Computed values

Task: estimate the HSE06 result for rhombohedral Pb3CdSe4 [R-3m, rhombohedral].
Answer: calculated energy gap 0.9 eV

Task: estimate the r2SCAN result for K4Pm3AcO8 [R-3m] (remark: 4f levels left out).
Answer: energy above the ground-state hull 13 meV per atom, density 5.44 g/cm3 and heat of formation with spin-orbit effects included -2.829 eV atom⁻¹

Q: What does r2SCAN give for Gd2YN3 [P-3m1]?
A: The elastic modulus c11 is 320 GPa, the elastic modulus c12 is 83.3 GPa, the elastic modulus c13 is 83.8 GPa, the elastic modulus c33 is 322 GPa, the elastic modulus c44 is 119 GPa and the elastic modulus c14 is -0.3 GPa.

Task: estimate the r2SCAN+rVV10 result for tetragonal Nb5Se4 [I4/m, tetragonal].
Answer: atomic volume 19 Å³/atom

Q: What does r2SCAN give for monoclinic BaPd4As6 [C2/c, monoclinic]?
A: The As 4p PDOS per atom integrated over occupied states is 3.5 and the occupied As 4p band center relative to the Fermi level is -3.43 eV.

Q: What does r2SCAN+rVV10 give for a-Hf-Ti-O (cation ratio Hf:Ti = 52:48) (remark: a learned potential made the glass)?
A: The average Hf Born effective charge Z* is 5.27 e, the average O Born effective charge Z* is -2.56 e and the average Ti Born effective charge Z* is 5.01 e.

Q: What does r2SCAN with spin–orbit coupling give for holes in Sr7H12Cl2 [P-6]?
A: The thermopower at 900 K for a doping level of 1e+18 cm⁻³ is 820 μV K⁻¹, the thermopower at 900 K for a doping level of 1e+19 cm⁻³ is 622 μV K⁻¹, the thermopower at 900 K for a doping level of 1e+20 cm⁻³ is 423 μV K⁻¹ and the thermopower at 900 K for a doping level of 1e+21 cm⁻³ is 224 μV K⁻¹.

Task: estimate the r2SCAN+rVV10 result for ZrNbTe3 [C2/m].
Answer: interband contribution to ε2 at 0.5 eV 6.5, interband contribution to ε2 at 0.75 eV 8.0, interband contribution to ε2 at 1 eV 12, interband contribution to ε2 at 1.25 eV 13, interband contribution to ε2 at 1.5 eV 13 and interband contribution to ε2 at 2 eV 15

Q: What does r2SCAN give for orthorhombic Y2CoGe [Amm2, orthorhombic]?
A: The saturation magnetization is 0.12 T and the spin polarisation P(EF) is -52 %.

Task: estimate the rMS-RPBEl result for tetragonal WMoPt2 [P4/mmm, tetragonal].
Answer: N(E) within ~0.2 eV of EF 0.753 states/eV per atom and ⟨vF⟩ 4.500 10⁵ m/s

Task: estimate the r2SCAN+rVV10 result for monoclinic NiAuTe [C2/m, monoclinic].
Answer: ΔHf -0.1 eV atom⁻¹

Task: estimate the r2SCAN result for orthorhombic YCo3 [Cmcm, orthorhombic].
Answer: Fermi-level density of states 0.65 per eV per atom